{"formula": "PaZrAs2", "sg": "No. 129", "xc": "r²SCAN", "calculated density [g/cm³]": 8.76, "energy above the convex hull of competing phases [meV atom⁻¹]": 56, "cohesive energy [eV atom⁻¹]": 5.66, "electronic density of states at the Fermi level N(E_F) [per eV per atom]": 1.01}
{"formula": "SrCa2Pd", "sg": "No. 63", "xc": "r²SCAN", "theoretical E_g [eV]": 0.00}
{"formula": "CoCr4O10", "sg": "No. 136", "xc": "r2SCAN+U", "K_0 [GPa]": 245}
{"formula": "CsBi2CuS4", "sg": "Cmcm", "xc": "r²SCAN", "calculated density [g/cm³]": 5.88, "energy above the convex hull of competing phases [meV atom⁻¹]": 13, "cohesive energy [eV atom⁻¹]": 3.25}